LaGa2 (space group #191) by r2SCAN -> cell volume (3 atoms) 71.77 Å³
Cs5LiFe2F12 (space group #166) by r2SCAN+U -> conventional cell volume (hexagonal axes, 60 atoms) 1187 Å³
Sr5NiPd3Cu (space group #36) by r2SCAN -> unit-cell volume 1084 Å³, number of formula units Z 4
Au3Sb2 (space group P-3m1) by PBEsol -> cell volume 110.0 Å³, number of atoms in the cell 5, volume per atom 22.01 Å³
V2RhSi2 (space group #127) by PBEsol -> unit cell volume 129.9 Å³, number of atoms in the cell 10
Y4ZnC2Bi (space group #187) by PBEsol -> unit-cell volume 169.1 Å³, number of formula units Z 1
RuCoB2 (space group #11) by PBEsol -> unit cell volume (8 atoms) 68.90 Å³
Kr (space group #229) by PET-MAD-S 1.6+D3(BJ) (machine-learned potential) -> unit cell volume (2 atoms) 96.86 Å³